## La4PdZn3 in P4/mmm
r2SCAN meta-GGA results
avg. Bader charge (La): 1.20 e
avg. Bader charge (Pd): -1.48 e
avg. Bader charge (Zn): -1.10 e

## RhPt in P4/mmm
r2SCAN meta-GGA results
avg. Bader charge (Rh): 0.19 e
avg. Bader charge (Pt): -0.19 e

## KUO2(NO3)3 in C2/c
r2SCAN meta-GGA results
avg. Bader charge (K): 0.92 e
avg. Bader charge (U): 3.05 e
avg. Bader charge (N): 0.89 e
avg. Bader charge (O): -0.60 e

## PdRh2Te4 in C2/m
r2SCAN meta-GGA results
avg. Bader charge (Pd): -0.09 e
avg. Bader charge (Rh): -0.18 e
avg. Bader charge (Te): 0.11 e

## LaPuN2I in P2_1/m
r2SCAN meta-GGA results
avg. Bader charge (La): 1.87 e
avg. Bader charge (Pu): 1.97 e
avg. Bader charge (N): -1.55 e
avg. Bader charge (I): -0.75 e

## B8 BeTe
r2SCAN meta-GGA results
avg. Bader charge (Be): 1.46 e
avg. Bader charge (Te): -1.46 e

## LaZrAl4 in F-43m
r2SCAN meta-GGA results
avg. Bader charge (La): 1.02 e
avg. Bader charge (Zr): 1.05 e
avg. Bader charge (Al): -0.52 e

## zircon-type YbAsO4
r2SCAN meta-GGA results
avg. Bader charge (Yb): 2.28 e
avg. Bader charge (As): 2.85 e
avg. Bader charge (O): -1.28 e